Calculated properties

[r2SCAN+rVV10] 1T'-WTe2 (P21/m): cell volume V (Z = 4) = 317.8 Å³, volume per atom = 26.48 Å³
[r2SCAN+rVV10] Nb5MoSnTe (Pmm2, no. 25): cell volume V (Z = 1) = 143.2 Å³, volume per atom = 17.90 Å³
[DFT-PBEsol] stannite Cu2ZnSiTe4 (I-42m): cell volume V = 415.5 Å³, number of atoms in the cell = 16, volume per atom = 25.97 Å³
[DFT-HSE06] Sc2Zr5O13 (R3, no. 146): cell volume V (hexagonal axes, Z = 6) = 1360 Å³
[PET-OMat-S+D3(BJ) (machine-learned potential)] SbS2 (C2/m, no. 12): cell volume V (24 atoms) = 544.3 Å³
[PBE+D3(BJ)] Li3PSe4 (I-42m, no. 121): cell volume V = 350.4 Å³, number of formula units Z = 2, volume per atom = 21.90 Å³
[DFT-r2SCAN] LaB2N (Cmmm, no. 65): cell volume V (Z = 2) = 99.12 Å³
[DFT-r2SCAN] Li2TiTeO6 (P-31c): cell volume V = 220.0 Å³, number of atoms in the cell = 20, volume per atom = 11.00 Å³
[r2SCAN+rVV10] Cs2SiTe3 (C2/m, no. 12): cell volume V = 1045 Å³, number of atoms in the cell = 24
[DFT-r2SCAN] UZrRh6 (P4/mmm, no. 123): cell volume V (8 atoms) = 123.8 Å³, volume per atom = 15.48 Å³
[GAM] LiGeBiTe3 (P3m1, no. 156): cell volume V (6 atoms) = 202.7 Å³, volume per atom = 33.78 Å³
[DFT-r2SCAN] ZrNb5Ir2 (P-4m2, no. 115): cell volume V (Z = 1) = 139.6 Å³
[r2SCAN+rVV10] Cr2RuS5 (P-1): cell volume V (Z = 2) = 269.9 Å³
[DFT-PBEsol] Y2Mn2Ga (Cmmm, no. 65): cell volume V (10 atoms) = 189.7 Å³
[DFT-PBEsol] CaPbSe2 (R-3m, no. 166): cell volume V (hexagonal axes, 12 atoms) = 325.5 Å³
[PET-OMAD-S (machine-learned potential)] SnGeSi2O8 (P3, no. 143): cell volume V = 214.6 Å³, number of formula units Z = 1, volume per atom = 17.88 Å³
[MACE-MPA-0 (machine-learned potential)] NbRh (Pm-3m, no. 221): cell volume V (2 atoms) = 33.11 Å³, volume per atom = 16.55 Å³
[MACE-MPA-0 (machine-learned potential)] Ag2Te (Cmce, no. 64): cell volume V = 295.6 Å³, number of atoms in the cell = 12
[DFT-r2SCAN] KTaO2 (P6_3/mmc, no. 194): cell volume V (Z = 2) = 100.2 Å³, volume per atom = 12.53 Å³
[DFT-r2SCAN] MgSnO3 (R3c): cell volume V (hexagonal axes, 30 atoms) = 333.6 Å³
[DFT (LDA)] tetragonal TiH2: cell volume V = 40.86 Å³, number of atoms in the cell = 6, volume per atom = 6.811 Å³
[r2SCAN+rVV10] NaLiSn2Br6 (R3, no. 146): cell volume V (hexagonal axes, 30 atoms) = 918.6 Å³
[DFT-PBEsol] CoTe (I-4m2, no. 119): cell volume V = 86.61 Å³, number of formula units Z = 2, volume per atom = 21.65 Å³
[BLYP] demicheleite-(I) (BiSI) (remark: it relaxed far from the starting structure): cell volume V = 610.7 Å³, number of atoms in the cell = 12